First-principles data

SrLaMnRhO6 [R3], couplings: orders, transition: Curie, tesla: 5 by UppASD on a fit to orders in r2SCAN+U -> maximum magnetocaloric entropy change per unit mass at 5 T 2.1 J/(kg K), maximum volumetric magnetic entropy change for a field change of 5 T 14 mJ/(cm³ K)